r2SCAN+rVV10 run on Na3InCl6 in P-31c, #163, T = 300 K finished: κL = 0.93 W m⁻¹ K⁻¹, κL (isotopically pure) = 0.93 W m⁻¹ K⁻¹, κL at 100 nm grain size = 0.79 W m⁻¹ K⁻¹, lattice thermal diffusivity = 0.59 mm²/s, isochoric heat capacity per unit volume = 1.58 MJ/(m³ K), heat-capacity-weighted anharmonic linewidth-to-frequency ratio in percent = 6.1
r2SCAN+U run on CrSnIrO6 in P42nm, #102, T = 300 K finished: κL along a = 30 W m⁻¹ K⁻¹, lattice thermal conductivity along the b axis = 30 W m⁻¹ K⁻¹, c-axis phonon thermal conductivity kph = 38 W m⁻¹ K⁻¹
r2SCAN+rVV10 run on BeSnSb2 in I-42d, #122, T = 300 K finished: κL = 20 W m⁻¹ K⁻¹, κL (isotopically pure) = 21 W m⁻¹ K⁻¹, κL at 100 nm grain size = 5.8 W m⁻¹ K⁻¹, lattice thermal diffusivity = 15 mm²/s, isochoric heat capacity per unit volume = 1.34 MJ/(m³ K), heat-capacity-weighted anharmonic linewidth-to-frequency ratio in percent = 0.45
r2SCAN+rVV10 run on LiBa2GaS4 in P21/m, #11, T = 300 K finished: κL along a = 0.90 W m⁻¹ K⁻¹, lattice thermal conductivity along the b axis = 0.95 W m⁻¹ K⁻¹, c-axis phonon thermal conductivity kph = 1.1 W m⁻¹ K⁻¹
r2SCAN meta-GGA run on Cu2Mg7O9 in P-1, #2, T = 300 K finished: κL along a = 14 W m⁻¹ K⁻¹, lattice thermal conductivity along the b axis = 10 W m⁻¹ K⁻¹, c-axis phonon thermal conductivity kph = 11 W m⁻¹ K⁻¹
r2SCAN meta-GGA run on NaLa2OsO6 in P21/c, #14, T = 600 K finished: κL = 1.8 W m⁻¹ K⁻¹, κL (isotopically pure) = 1.8 W m⁻¹ K⁻¹, κL at 100 nm grain size = 1.5 W m⁻¹ K⁻¹, lattice thermal diffusivity = 0.61 mm²/s, isochoric heat capacity per unit volume = 2.90 MJ/(m³ K), heat-capacity-weighted anharmonic linewidth-to-frequency ratio in percent = 6.3
r2SCAN meta-GGA run on CdCN2 in R-3m, at 300 K finished: κL along a = 5.7 W m⁻¹ K⁻¹, lattice thermal conductivity along the b axis = 5.7 W m⁻¹ K⁻¹, c-axis phonon thermal conductivity kph = 9.4 W m⁻¹ K⁻¹
r2SCAN+U+rVV10 run on Co(SO4)2 in C2/m, at 300 K finished: lattice thermal conductivity along the b axis = 0.62 W m⁻¹ K⁻¹
r2SCAN+U run on murdochite-type Mg6MnO8, T = 300 K finished: κL = 17 W m⁻¹ K⁻¹, κL (isotopically pure) = 17 W m⁻¹ K⁻¹, κL at 100 nm grain size = 10 W m⁻¹ K⁻¹, lattice thermal diffusivity = 5.5 mm²/s, isochoric heat capacity per unit volume = 3.07 MJ/(m³ K), heat-capacity-weighted anharmonic linewidth-to-frequency ratio in percent = 0.88
r2SCAN meta-GGA run on Cu2MgO4 in I41/amd, #141, T = 600 K finished: κL = 13 W m⁻¹ K⁻¹, κL (isotopically pure) = 13 W m⁻¹ K⁻¹, κL at 100 nm grain size = 10 W m⁻¹ K⁻¹, lattice thermal diffusivity = 3.7 mm²/s, isochoric heat capacity per unit volume = 3.37 MJ/(m³ K), heat-capacity-weighted anharmonic linewidth-to-frequency ratio in percent = 2.3
r2SCAN meta-GGA run on SrCu(TeO3)2 in C2/c, #15, T = 300 K finished: κL = 2.4 W m⁻¹ K⁻¹, κL (isotopically pure) = 2.4 W m⁻¹ K⁻¹, κL at 100 nm grain size = 1.9 W m⁻¹ K⁻¹, lattice thermal diffusivity = 1.2 mm²/s, isochoric heat capacity per unit volume = 2.00 MJ/(m³ K), heat-capacity-weighted anharmonic linewidth-to-frequency ratio in percent = 2.7
r2SCAN+rVV10 run on Ba4As2S in I-42d, #122, T = 600 K finished: κL = 0.62 W m⁻¹ K⁻¹, κL (isotopically pure) = 0.62 W m⁻¹ K⁻¹, κL at 100 nm grain size = 0.55 W m⁻¹ K⁻¹, lattice thermal diffusivity = 0.51 mm²/s, isochoric heat capacity per unit volume = 1.22 MJ/(m³ K), heat-capacity-weighted anharmonic linewidth-to-frequency ratio in percent = 6.2
r2SCAN meta-GGA run on DyTaO4 in C2/c, at 600 K finished: κL = 3.1 W m⁻¹ K⁻¹, κL (isotopically pure) = 3.1 W m⁻¹ K⁻¹, κL at 100 nm grain size = 2.6 W m⁻¹ K⁻¹, lattice thermal diffusivity = 1.0 mm²/s, isochoric heat capacity per unit volume = 3.13 MJ/(m³ K), heat-capacity-weighted anharmonic linewidth-to-frequency ratio in percent = 4.7
r2SCAN meta-GGA run on YAlIrO6 in P-31c, at 600 K finished: κL along a = 4.6 W m⁻¹ K⁻¹, lattice thermal conductivity along the b axis = 4.6 W m⁻¹ K⁻¹, c-axis phonon thermal conductivity kph = 3.5 W m⁻¹ K⁻¹
r2SCAN+U run on manganese cordierite Mn2Al4Si5O18, T = 300 K finished: κL along a = 4.2 W m⁻¹ K⁻¹, lattice thermal conductivity along the b axis = 4.7 W m⁻¹ K⁻¹, c-axis phonon thermal conductivity kph = 6.3 W m⁻¹ K⁻¹
r2SCAN meta-GGA run on InGeNbO6 in P42nm, #102, T = 300 K finished: κL = 11 W m⁻¹ K⁻¹, κL (isotopically pure) = 11 W m⁻¹ K⁻¹, κL at 100 nm grain size = 7.1 W m⁻¹ K⁻¹, lattice thermal diffusivity = 4.1 mm²/s, isochoric heat capacity per unit volume = 2.74 MJ/(m³ K), heat-capacity-weighted anharmonic linewidth-to-frequency ratio in percent = 1.9
r2SCAN+rVV10 run on MgGa2Te2Se2 in P1, #1, T = 300 K finished: κL along a = 4.3 W m⁻¹ K⁻¹, lattice thermal conductivity along the b axis = 4.6 W m⁻¹ K⁻¹, c-axis phonon thermal conductivity kph = 6.3 W m⁻¹ K⁻¹
r2SCAN+rVV10 run on La4N2Te3 in Pnma, at 300 K finished: κL along a = 1.2 W m⁻¹ K⁻¹, lattice thermal conductivity along the b axis = 1.8 W m⁻¹ K⁻¹, c-axis phonon thermal conductivity kph = 1.3 W m⁻¹ K⁻¹
r2SCAN+U run on Mg6NiMnO8 in P4/mmm, #123, T = 300 K finished: κL along a = 28 W m⁻¹ K⁻¹, lattice thermal conductivity along the b axis = 28 W m⁻¹ K⁻¹, c-axis phonon thermal conductivity kph = 22 W m⁻¹ K⁻¹
r2SCAN meta-GGA run on ZrSnO4 in C2/c, at 600 K finished: κL along a = 4.2 W m⁻¹ K⁻¹, lattice thermal conductivity along the b axis = 2.7 W m⁻¹ K⁻¹, c-axis phonon thermal conductivity kph = 3.7 W m⁻¹ K⁻¹
r2SCAN+U run on NiGeF6 in P-31c, #163, T = 600 K finished: κL along a = 3.9 W m⁻¹ K⁻¹, lattice thermal conductivity along the b axis = 3.9 W m⁻¹ K⁻¹, c-axis phonon thermal conductivity kph = 5.0 W m⁻¹ K⁻¹
r2SCAN meta-GGA run on ordered GaAs0.75P0.25 in P-43m, #215, T = 600 K finished: κL = 17 W m⁻¹ K⁻¹, κL (isotopically pure) = 17 W m⁻¹ K⁻¹, κL at 100 nm grain size = 7.7 W m⁻¹ K⁻¹, lattice thermal diffusivity = 9.3 mm²/s, isochoric heat capacity per unit volume = 1.83 MJ/(m³ K), heat-capacity-weighted anharmonic linewidth-to-frequency ratio in percent = 1.4
r2SCAN+rVV10 run on ordered CaSe0.75S0.25 in P4/mmm, #123, T = 300 K finished: κL = 13 W m⁻¹ K⁻¹, κL (isotopically pure) = 14 W m⁻¹ K⁻¹, κL at 100 nm grain size = 7.5 W m⁻¹ K⁻¹, lattice thermal diffusivity = 8.3 mm²/s, isochoric heat capacity per unit volume = 1.56 MJ/(m³ K), heat-capacity-weighted anharmonic linewidth-to-frequency ratio in percent = 0.84
r2SCAN meta-GGA run on scheelite-type BaWO4 in I41/a, at 300 K finished: κL = 2.5 W m⁻¹ K⁻¹, κL (isotopically pure) = 2.5 W m⁻¹ K⁻¹, κL at 100 nm grain size = 1.9 W m⁻¹ K⁻¹, lattice thermal diffusivity = 1.3 mm²/s, isochoric heat capacity per unit volume = 1.91 MJ/(m³ K), heat-capacity-weighted anharmonic linewidth-to-frequency ratio in percent = 2.4; vs experiment: thermal conductivity 3 W/(m K) (tetragonal)
r2SCAN meta-GGA run on ZrRuIrGa in F-43m, at 300 K finished: κL = 11 W m⁻¹ K⁻¹, κL (isotopically pure) = 12 W m⁻¹ K⁻¹, κL at 100 nm grain size = 7.9 W m⁻¹ K⁻¹, lattice thermal diffusivity = 4.5 mm²/s, isochoric heat capacity per unit volume = 2.52 MJ/(m³ K), heat-capacity-weighted anharmonic linewidth-to-frequency ratio in percent = 0.45
r2SCAN meta-GGA run on CaSi2B2O8 in P-1, #2, T = 600 K finished: κL along a = 3.1 W m⁻¹ K⁻¹, lattice thermal conductivity along the b axis = 2.9 W m⁻¹ K⁻¹, c-axis phonon thermal conductivity kph = 3.0 W m⁻¹ K⁻¹
r2SCAN meta-GGA run on NaSr4Sb3O12 in P21/c, at 300 K finished: κL = 2.3 W m⁻¹ K⁻¹, κL (isotopically pure) = 2.3 W m⁻¹ K⁻¹, κL at 100 nm grain size = 1.8 W m⁻¹ K⁻¹, lattice thermal diffusivity = 0.91 mm²/s, isochoric heat capacity per unit volume = 2.49 MJ/(m³ K), heat-capacity-weighted anharmonic linewidth-to-frequency ratio in percent = 3.2
r2SCAN+U run on AgNiF3 in Cmcm, #63, T = 300 K finished: κL = 3.0 W m⁻¹ K⁻¹, κL (isotopically pure) = 3.0 W m⁻¹ K⁻¹, κL at 100 nm grain size = 2.6 W m⁻¹ K⁻¹, lattice thermal diffusivity = 0.99 mm²/s, isochoric heat capacity per unit volume = 3.03 MJ/(m³ K), heat-capacity-weighted anharmonic linewidth-to-frequency ratio in percent = 3.9
r2SCAN meta-GGA run on SrCaSn in Pnma, #62, T = 600 K finished: κL = 1.0 W m⁻¹ K⁻¹, κL (isotopically pure) = 1.0 W m⁻¹ K⁻¹, κL at 100 nm grain size = 0.85 W m⁻¹ K⁻¹, lattice thermal diffusivity = 0.85 mm²/s, isochoric heat capacity per unit volume = 1.17 MJ/(m³ K), heat-capacity-weighted anharmonic linewidth-to-frequency ratio in percent = 3.2
r2SCAN meta-GGA run on Mn2WSe4 in P1, #1, T = 600 K finished: κL along a = 1.7 W m⁻¹ K⁻¹, lattice thermal conductivity along the b axis = 1.5 W m⁻¹ K⁻¹, c-axis phonon thermal conductivity kph = 1.3 W m⁻¹ K⁻¹
r2SCAN meta-GGA run on ScMo2O7F in P2/c, #13, T = 600 K finished: κL along a = 3.4 W m⁻¹ K⁻¹, lattice thermal conductivity along the b axis = 2.4 W m⁻¹ K⁻¹, c-axis phonon thermal conductivity kph = 3.2 W m⁻¹ K⁻¹
r2SCAN+rVV10 run on Rb2MoS4 in Pnma, #62, T = 300 K finished: κL along a = 0.44 W m⁻¹ K⁻¹, lattice thermal conductivity along the b axis = 0.54 W m⁻¹ K⁻¹, c-axis phonon thermal conductivity kph = 0.36 W m⁻¹ K⁻¹